First-principles data

Calculations on VHfSe2Te2 (P-3m1, #164) with rVV10 yield a unit-cell volume of 154.1 Å³ and a number of formula units Z of 1.
Calculations on EuMnSbH (P4/nmm) with r2SCAN yield a unit cell volume (8 atoms) of 160.6 Å³.
Calculations on alpha-SnO (P4/nmm) with r²SCAN+rVV10 yield a unit cell volume of 68.53 Å³ and a number of atoms in the cell of 4.
Calculations on Pd2CaRaO6 (P3m1, #156) with HSE06 yield a unit cell volume (Z = 1) of 151.4 Å³.